Q: What does r²SCAN give for Cr2Rh2C (space group R-3m)?
A: The bulk modulus is 234 GPa.

Task: estimate the r²SCAN result for AgMgAlF6 (space group P-31c).
Answer: bulk modulus 60 GPa

Q: What does r²SCAN give for La2CoAs4 (space group Pm)?
A: The bulk modulus is 74 GPa.

Task: estimate the r²SCAN result for Ba2Ni2Au (space group Immm).
Answer: bulk modulus 29 GPa

Task: estimate the r²SCAN result for HfCoSi3 (space group Cmmm).
Answer: bulk modulus 168 GPa

Q: What does r²SCAN give for ScV6O8 (space group I-42m)?
A: The bulk modulus is 167 GPa.

Q: What does GGA-PBEsol give for rock salt thorium monophosphide?
A: The bulk modulus is 122 GPa.
Experiment gives it a bulk modulus of 137 GPa.

Task: estimate the r²SCAN result for ErPtF7 (space group P21/c).
Answer: bulk modulus 62 GPa